r²SCAN and r²SCAN+rVV10 gives Mg2CaSbAs in P3m1 (remark: signs depend on the cell's orientation) a bare electronic contribution to r33 of 0.64 pm/V, a bare electronic contribution to r22 of -0.49 pm/V, a bare electronic contribution to r51 of 0.33 pm/V and a bare electronic contribution to r13 of 0.34 pm/V.
r²SCAN and r²SCAN+rVV10 predicts that Ca4GeSe5 in I4 (remark: signs depend on the cell's orientation) has a bare electronic contribution to r33 of -3.99 pm/V, a bare electronic contribution to r51 of -0.69 pm/V, a bare electronic contribution to r13 of -0.70 pm/V and a bare electronic contribution to r41 of 0.00 pm/V.
DFT (r2SCAN) gives ZnMgS2 in P3m1 (remark: signs depend on the cell's orientation) a bare electronic contribution to r22 of 0.90 pm/V, a bare electronic contribution to r13 of -0.37 pm/V, a bare electronic contribution to r51 of -0.37 pm/V and a bare electronic contribution to r33 of 0.45 pm/V.
DFT (r2SCAN) gives V2Bi4O11 in Cm (remark: signs depend on the cell's orientation) a bare electronic contribution to r11 of -0.95 pm/V, a bare electronic contribution to r62 of -0.72 pm/V, a bare electronic contribution to r33 of 1.19 pm/V, a bare electronic contribution to r21 of -0.70 pm/V, a bare electronic contribution to r42 of 0.81 pm/V and a bare electronic contribution to r31 of 0.30 pm/V.
r²SCAN and r²SCAN+rVV10 gives Ba4OBr6 in P63mc (remark: signs depend on the cell's orientation) a bare electronic contribution to r13 of -0.10 pm/V, a bare electronic contribution to r51 of -0.10 pm/V and a bare electronic contribution to r33 of 0.06 pm/V.
r²SCAN and r²SCAN+rVV10 gives CaAu2GeSe2S2 in C2 (remark: signs depend on the cell's orientation) a bare electronic contribution to r12 of 1.49 pm/V, a bare electronic contribution to r41 of 0.05 pm/V, a bare electronic contribution to r63 of -0.15 pm/V, a bare electronic contribution to r43 of -0.94 pm/V, a bare electronic contribution to r32 of -0.78 pm/V and a bare electronic contribution to r22 of 0.57 pm/V.